First-principles data

## spinel Yb2MnSe4
r2SCAN+rVV10 results
total magnetic moment: 3.82 μB per formula unit

## hexagonal FeGe
DFT-PBE results
remark: other calculations of this phase find no net moment
total magnetic moment: 1.39 μB/formula unit